{"formula": "SrO4", "sg": "C2/c", "xc": "SevenNet-0 (machine-learned potential)", "remark": "doubtful: it relaxed to a cell whose proportions differ from the given one's by over 8%", "lowest q = 0 optical phonon frequency ν_opt (minus sign if imaginary) [cm-1]": 13.26}
{"formula": "SrPbMgO2ICl", "sg": "Cm", "xc": "GGA-PBEsol", "lowest q = 0 optical phonon frequency ν_opt (minus sign if imaginary) [cm-1]": 58.39, "average electronic part of the relative permittivity": 4.421, "polarization-averaged long-wavelength refractive index": 2.103}
{"formula": "Mo5Al", "sg": "Cmmm", "case": "using the Ta5Al cell parameters", "xc": "PET-MAD-S 1.6 (machine-learned potential)", "lowest q = 0 optical phonon frequency ν_opt (minus sign if imaginary) [cm-1]": 80.75}
{"formula": "SrAg2PbS4", "sg": "I-42m", "case": "+0.75% uniaxial strain along [100]", "xc": "PET-MAD-S 1.6 (machine-learned potential)", "lowest q = 0 optical phonon frequency ν_opt (minus sign if imaginary) [cm-1]": 52.67}
{"formula": "CdLa3O", "sg": "Pm-3m", "xc": "GGA-PBEsol", "lowest q = 0 optical phonon frequency ν_opt (minus sign if imaginary) [cm-1]": 70.58}
{"formula": "Rb2AuCl", "sg": "Cmcm", "case": "-1.2% axial strain in the [010] direction", "xc": "r²SCAN", "lowest q = 0 optical phonon frequency ν_opt (minus sign if imaginary) [cm-1]": 23.11}
{"formula": "ordered BeS0.2Te0.8", "sg": "R3m", "case": "(10-10)-plane biaxial strain: +2%", "xc": "GGA-PBEsol", "lowest q = 0 optical phonon frequency ν_opt (minus sign if imaginary) [cm-1]": 47.25}
{"formula": "Cs2HfBr5I", "sg": "I4mm", "case": "+2% uniaxial strain along [110], other dimensions held", "xc": "r²SCAN", "lowest q = 0 optical phonon frequency ν_opt (minus sign if imaginary) [cm-1]": 19.75, "average electronic part of the relative permittivity": 3.167, "polarization-averaged long-wavelength refractive index": 1.780}
{"formula": "tetragonal PtS", "case": "(110)-plane biaxial strain: -2.4%", "xc": "optB86b-vdW", "lowest q = 0 optical phonon frequency ν_opt (minus sign if imaginary) [cm-1]": 102.8}
{"formula": "Cs2Ag3H5", "sg": "C2/m", "case": "on the lattice of Cs2Na3H5", "xc": "GGA-PBEsol", "lowest q = 0 optical phonon frequency ν_opt (minus sign if imaginary) [cm-1]": -685.0}
{"formula": "CeAg2Cd", "sg": "Fm-3m", "xc": "GGA-PBEsol", "lowest q = 0 optical phonon frequency ν_opt (minus sign if imaginary) [cm-1]": 75.94}
{"formula": "La3MnSb", "sg": "P4mm", "xc": "MACE-MPA-0 (machine-learned potential)", "lowest q = 0 optical phonon frequency ν_opt (minus sign if imaginary) [cm-1]": 39.51}
{"formula": "ReNi8", "sg": "I4/mmm", "xc": "r²SCAN", "lowest q = 0 optical phonon frequency ν_opt (minus sign if imaginary) [cm-1]": 151.6}
{"formula": "Cd2Mn2SeTe3", "sg": "P3m1", "case": "on the lattice of Cd2Zn2SeTe3", "xc": "GGA-PBEsol", "lowest q = 0 optical phonon frequency ν_opt (minus sign if imaginary) [cm-1]": 21.26}
{"formula": "Sr4Sc4In3Ga", "sg": "I4mm", "xc": "r²SCAN", "lowest q = 0 optical phonon frequency ν_opt (minus sign if imaginary) [cm-1]": 61.14}
{"formula": "Ba2Mn2FeCoP4", "sg": "C222", "xc": "r²SCAN", "lowest q = 0 optical phonon frequency ν_opt (minus sign if imaginary) [cm-1]": 86.54}
{"formula": "MnGa", "sg": "P213", "xc": "r²SCAN", "lowest q = 0 optical phonon frequency ν_opt (minus sign if imaginary) [cm-1]": 58.37}
{"formula": "LuScTe2BrCl", "sg": "Pmm2", "xc": "PET-OMAD-S+D3(BJ) (machine-learned potential)", "lowest q = 0 optical phonon frequency ν_opt (minus sign if imaginary) [cm-1]": 34.48}
{"formula": "Ca2Mg2SiGe", "sg": "Pmc21", "case": "using the Sr2Mg2SiGe cell parameters", "xc": "GGA-PBEsol", "lowest q = 0 optical phonon frequency ν_opt (minus sign if imaginary) [cm-1]": 91.50}
{"formula": "Cu2InAlS4", "sg": "I-42m", "xc": "GGA-PBEsol", "lowest q = 0 optical phonon frequency ν_opt (minus sign if imaginary) [cm-1]": 70.59, "average lattice thermal conductivity at 300 K [W/mK]": 9.107, "κ_L perpendicular to c at 300 K [W/mK]": 9.345, "average lattice thermal conductivity of the isotopically pure crystal at 300 K [W/mK]": 9.179}
{"formula": "RbScO2", "sg": "P63/mmc", "case": "3 GPa", "xc": "r²SCAN", "lowest q = 0 optical phonon frequency ν_opt (minus sign if imaginary) [cm-1]": 74.31, "average electronic part of the relative permittivity": 3.787, "polarization-averaged long-wavelength refractive index": 1.946, "birefringence (n_e − n_o)": -0.118}
{"formula": "Al4NAs3", "sg": "Amm2", "case": "under biaxial strain of +3% in the (010) plane, other dimensions fixed", "xc": "GFN1-xTB (tight binding)", "remark": "doubtful: it relaxed to a cell whose proportions differ from the given one's by over 8%", "lowest q = 0 optical phonon frequency ν_opt (minus sign if imaginary) [cm-1]": 39.49}
{"formula": "VRuIrGa", "sg": "F-43m", "case": "4.5 GPa", "xc": "r²SCAN", "lowest q = 0 optical phonon frequency ν_opt (minus sign if imaginary) [cm-1]": 199.7}
{"formula": "CsRbLi3Br5", "sg": "Cm", "xc": "WC", "lowest q = 0 optical phonon frequency ν_opt (minus sign if imaginary) [cm-1]": 40.65}